{"compound": "zinc blende SiGe", "method": "PET-OMAD-S (machine-learned potential)", "cell volume [Å³]": 169.6, "number of formula units Z": 4, "volume per atom [Å³]": 21.20}
{"compound": "AgZn2AlTe4", "space_group": "I-42m", "method": "r2SCAN meta-GGA", "cell volume [Å³]": 474.1, "number of formula units Z": 2}
{"compound": "Mo3Cr", "space_group": "Immm", "method": "r2SCAN meta-GGA", "cell volume [Å³]": 117.3, "number of formula units Z": 2}
{"compound": "rock salt HfN", "method": "r2SCAN meta-GGA", "cell volume (Z = 4) [Å³]": 92.64}
{"compound": "Na3AuO", "space_group": "Pm-3m", "method": "WC", "cell volume (Z = 1) [Å³]": 93.65}
{"compound": "Hf6C5", "space_group": "C2/m", "method": "r2SCAN meta-GGA", "cell volume (22 atoms) [Å³]": 300.1}
{"compound": "SrZnO2", "space_group": "P3121", "method": "BEEF-vdW", "cell volume (Z = 3) [Å³]": 192.7}
{"compound": "Ba3W2N6", "space_group": "I4/mmm", "method": "SevenNet-l3i5 (machine-learned potential)", "cell volume (22 atoms) [Å³]": 382.1}
{"compound": "Ga2C", "space_group": "C2", "method": "r2SCAN meta-GGA", "cell volume (144 atoms) [Å³]": 2356}
{"compound": "Y2Pt2O7", "space_group": "Fd-3m", "method": "r2SCAN meta-GGA", "cell volume (88 atoms) [Å³]": 1057}
{"compound": "Ba2ZnSi2O7", "space_group": "C2/c", "method": "DFT (PBEsol)", "cell volume [Å³]": 704.2, "number of formula units Z": 4}
{"compound": "Ba5PtAuAl18", "space_group": "P4/nmm", "method": "r2SCAN meta-GGA", "cell volume (Z = 2) [Å³]": 1157}